Within r²SCAN+U, AcMoO4 (space group I41/a) is found to have a total magnetic moment of 0.00 μB per formula unit.